First-principles data

According to DFT (r2SCAN), NbMnSi (#189) has an average linear thermal expansion coefficient at 100 K of 3.5 ppm/°C, an average linear thermal expansion coefficient at 200 K of 6.6 ppm/°C, an average linear thermal expansion coefficient at 300 K of 7.7 ppm/°C, an average linear thermal expansion coefficient at 400 K of 8.2 ppm/°C, an average linear thermal expansion coefficient at 500 K of 8.5 ppm/°C and an average linear thermal expansion coefficient at 700 K of 8.7 ppm/°C.
At the r2SCAN+rVV10 level, Pb2US4 (Pbam) shows a me* of 2.70 mₑ.
At the r2SCAN+rVV10 level, Cs2BeGeTe4 (#9) shows a net spin moment of 0.00 μB per atom.
At the DFT (r2SCAN) level, ScZr3O (#221) shows a C_abs/V of a small sphere in water (400–700 nm) of 14 μm²/μm³ and a C_abs/V of a small sphere in water (700–1350 nm) of 5.2 μm²/μm³.